compound, symmetry, functional, result
trigonal NiPtRuSi6, No. 156, PET-OMat-S (machine-learned potential), cell volume 134.8 Å³; number of atoms in the cell 9
YbMg2Sb2, P-3m1, HSE06, unit-cell volume (Z = 1) 142.5 Å³
trigonal Zn2CdTe3, No. 156, Stillinger-Weber (force field), cell volume V 180.8 Å³; number of atoms in the cell 6
rhombohedral BiAgSe2, No. 160, MN15, volume of the unit cell (hexagonal axes) 347.8 Å³; number of atoms in the cell 12
trigonal Mg5CdS6, No. 156, HSEsol, unit cell volume (12 atoms) 272.0 Å³
monoclinic Fe4Sr2O7N, No. 9, r2SCAN, unit cell volume 781.8 Å³; number of atoms in the cell 56
tetragonal In2CuLiTe4, No. 82, r2SCAN, cell volume 506.8 Å³; number of atoms in the cell 16
γ-Sn3N4, -, PBE, conventional cell volume (Z = 8) 757.3 Å³
tetragonal AuCo2Zr5, No. 140, r2SCAN, cell volume 607.4 Å³; number of formula units Z 4
orthorhombic TiTaN2, No. 44, PET-OMat-S (machine-learned potential), cell volume V (8 atoms) 82.86 Å³; volume per atom 10.36 Å³
Sr2CaSe3, P-3m1, HSE06, unit-cell volume 175.5 Å³; number of formula units Z 1
tetragonal Ag3ZnCa6Ba2, No. 107, PET-OMAD-S (machine-learned potential), volume of the unit cell (Z = 2) 766.4 Å³; volume per atom 31.93 Å³